{"formula": "RbSbClF5", "sg": "Cmcm", "xc": "DFT (r2SCAN)", "net moment [μB per atom]": 0.00}
{"formula": "KAlGe3O8", "sg": "P-3m1", "measured": "KAlGe3O8 (paracelsian type, Pnma): density 3.34 g/cm³", "xc": "r2SCAN+rVV10", "density [g/cm³]": 3.78, "cohesive energy [eV/atom]": 5.20}
{"formula": "GaScO3", "sg": "P3m1", "case": "2D sheet, 1 layer", "xc": "PBE+D3(BJ)", "cleavage energy [J/m²]": 0.70}
{"formula": "CsHgScS3", "sg": "Cmcm", "xc": "r2SCAN+rVV10", "volume [Å³ per atom]": 26.3}